Simulation summary

* Li2AgBi (space group F-43m, no. 216): r²SCAN unit cell volume (Z = 4) 313.3 Å³
* rutile GeO2 (space group P42/mnm): AM05 unit cell volume (6 atoms) 58.13 Å³
* CsTh2As3 (space group P63/mmc): r²SCAN+rVV10 unit cell volume 390.8 Å³, number of atoms in the cell 12
* MgZnO2 (space group Fd-3m): HSE06 unit cell volume (64 atoms) 609.3 Å³
* LiNbB4 (space group C2/m, no. 12): r²SCAN unit cell volume (Z = 4) 216.7 Å³
* Ca2FeCrO5 (space group Pnma, no. 62): r²SCAN+U unit cell volume (Z = 4) 438.5 Å³
* Ta5Ga3 (space group I4/mcm, no. 140): r²SCAN unit cell volume 532.2 Å³, number of formula units Z 4, volume per atom 16.63 Å³
* NbMoWS6 (space group P1, no. 1): GFN1-xTB (tight binding) unit cell volume 150.4 Å³, number of formula units Z 1
* BSiSbN4 (space group R3, no. 146): r²SCAN unit cell volume (hexagonal axes) 306.5 Å³, number of formula units Z 3
* RbLuZnWO6 (space group P2_1, no. 4): r²SCANh unit cell volume (20 atoms) 275.2 Å³
* LuFeCrO4 (space group R3m, no. 160): PBE unit cell volume (hexagonal axes) 257.9 Å³, number of atoms in the cell 21
* MgCu3Si2 (space group Immm, no. 71): r²SCAN unit cell volume (Z = 4) 334.1 Å³